| Formula | Symmetry | Case | Theory | Remark | Result |
|---|---|---|---|---|---|
| trigonal WTiMgO6 | P-31c | - | r²SCAN | - | energy above the hull (EAH) 83 meV/atom; cohesive energy per atom 6.29 eV atom⁻¹; density 5.91 g/cm^3; formation energy with SOC -2.790 eV atom⁻¹ |
| trigonal MoTlRbBr6 | P-31c | - | r2SCAN+U+rVV10 | - | magnitude of e²qQ/h at the Br site 168 MHz; Br NQR frequency ν_NQR (highest line) 90.7 MHz |
| rhombohedral CaCN2 | R-3m | Ca-site Y | r2SCAN with HSE06 band edges | further charges may be stable | (+1/−1) thermodynamic transition level above the valence band edge 4.00 eV; (+1/−1) thermodynamic transition level below the conduction band edge 0.82 eV |
| tetragonal Ga3Co4Hf | P4/mmm | - | r²SCAN | metallic, and in good metals electrons carry most of the heat | bulk-to-shear modulus ratio 1.79; P-wave velocity VP 5.37 km/s; speed of sound (transverse waves) 3.04 km/s; average elastic wave velocity vm 3.38 km/s; Debye temperature θD 431 K; minimum phonon thermal conductivity 1.2 W/m·K |